Calculated properties

At the r2SCAN meta-GGA level, LaClF2 (Cmcm) shows a crystal density of 4.73 g cm⁻³ and an E_coh of 5.68 eV atom⁻¹. According to r2SCAN+D4, P2ICl7 (Cm) has a crystal density of 2.22 g cm⁻³ and a signed distance to the hull of all other phases (positive above) of 86 meV atom⁻¹. At the r2SCAN meta-GGA level, AuNaTe (P6_3/mmc) (non-spin-polarized) shows a crystal density of 7.22 g cm⁻³, an E_coh of 2.87 eV atom⁻¹ and a Fermi-level density of states of 0.03 per eV per atom. At the r2SCAN meta-GGA level, Pa2InBa2CsO9 (P-3m1) shows a crystal density of 7.51 g cm⁻³ and an E_coh of 6.22 eV atom⁻¹. According to r2SCAN+U, VMnKO4 (Cmcm) has a crystal density of 3.58 g cm⁻³. According to r2SCAN meta-GGA, ZnRh2La (Cmcm) has a crystal density of 9.26 g cm⁻³, an E_coh of 4.57 eV atom⁻¹ and a Fermi-level density of states of 0.66 per eV per atom. As measured, MgSiO4H2 (phase H, Pnnm) has a density of 3.47 g/cm³. At the r2SCAN meta-GGA level, MgSiO4H2 (Pm) shows a crystal density of 3.40 g cm⁻³, a signed distance to the hull of all other phases (positive above) of 137 meV atom⁻¹ and an E_coh of 5.00 eV atom⁻¹. According to r2SCAN meta-GGA, LuPdAs (P63mc) has a crystal density of 10.42 g cm⁻³, a signed distance to the hull of all other phases (positive above) of 72 meV atom⁻¹, an E_coh of 4.95 eV atom⁻¹ and a Fermi-level density of states of 0.05 per eV per atom. According to r2SCAN meta-GGA, NaRbO (P4/nmm) has a crystal density of 3.88 g cm⁻³, a signed distance to the hull of all other phases (positive above) of -6 meV atom⁻¹ and an E_coh of 2.77 eV atom⁻¹. According to r2SCAN+U+rVV10, ThFeBr6 (P1) has a crystal density of 4.93 g cm⁻³ and a signed distance to the hull of all other phases (positive above) of 48 meV atom⁻¹. At the DFT (PBEsol) level, CaLaH5 (R3m) shows a crystal density of 3.73 g cm⁻³. At the r2SCAN meta-GGA level, RbPd3Pb2 (P6/mmm) shows a crystal density of 9.49 g cm⁻³, a signed distance to the hull of all other phases (positive above) of 76 meV atom⁻¹, an E_coh of 3.37 eV atom⁻¹ and a Fermi-level density of states of 0.42 per eV per atom. According to r2SCAN meta-GGA, V3IrB4 (I-4m2) has a crystal density of 8.79 g cm⁻³, a signed distance to the hull of all other phases (positive above) of 33 meV atom⁻¹, an E_coh of 6.50 eV atom⁻¹ and a Fermi-level density of states of 0.49 per eV per atom. According to r2SCAN meta-GGA, Ag2HgBr4 (silver tetrabromomercurate) (I-4) has a crystal density of 5.50 g cm⁻³, a signed distance to the hull of all other phases (positive above) of 31 meV atom⁻¹ and an E_coh of 2.12 eV atom⁻¹. At the DFT (PBE) level, Mo3Ta2B4 (Immm) shows a crystal density of 11.16 g cm⁻³, a signed distance to the hull of all other phases (positive above) of 47 meV atom⁻¹, an E_coh of 7.27 eV atom⁻¹ and a Fermi-level density of states of 0.46 per eV per atom. At the r2SCAN+rVV10 level, Y2GeI2 (R3m) shows a crystal density of 5.07 g cm⁻³, a signed distance to the hull of all other phases (positive above) of 122 meV atom⁻¹ and an E_coh of 4.45 eV atom⁻¹. At the DFT (PBE) level, Be2Pd2Sr (Fddd) shows a crystal density of 5.90 g cm⁻³, a signed distance to the hull of all other phases (positive above) of 69 meV atom⁻¹, an E_coh of 3.74 eV atom⁻¹ and a Fermi-level density of states of 0.28 per eV per atom. At the r2SCAN meta-GGA level, NiZr3Te6 (P-1) shows a crystal density of 6.46 g cm⁻³, an E_coh of 4.47 eV atom⁻¹ and a Fermi-level density of states of 0.16 per eV per atom. At the r2SCAN meta-GGA level, AlLi2BS4 (I-4) shows a crystal density of 2.15 g cm⁻³ and a signed distance to the hull of all other phases (positive above) of 25 meV atom⁻¹. At the r2SCAN meta-GGA level, Os3Sb2As4 (P-1) (non-spin-polarized) shows a crystal density of 11.06 g cm⁻³ and an E_coh of 4.71 eV atom⁻¹. According to r2SCAN meta-GGA, Li2AuZn (F-43m) has a crystal density of 7.85 g cm⁻³, a signed distance to the hull of all other phases (positive above) of -31 meV atom⁻¹, an E_coh of 2.45 eV atom⁻¹ and a Fermi-level density of states of 0.31 per eV per atom. According to r2SCAN meta-GGA, LiB4Se3 (R-3) has a crystal density of 3.59 g cm⁻³ and an E_coh of 4.54 eV atom⁻¹. Experiment gives Fe2S3 (phase not stated) a density of 4.3 g/cm³ (293 K). At the r2SCAN meta-GGA level, Fe2S3 (Cmc21) shows a crystal density of 3.20 g cm⁻³, a signed distance to the hull of all other phases (positive above) of 77 meV atom⁻¹ and an E_coh of 4.10 eV atom⁻¹. At the r2SCAN meta-GGA level, HgAs2 (I4_122) shows a crystal density of 7.46 g cm⁻³, an E_coh of 2.04 eV atom⁻¹ and a Fermi-level density of states of 0.11 per eV per atom.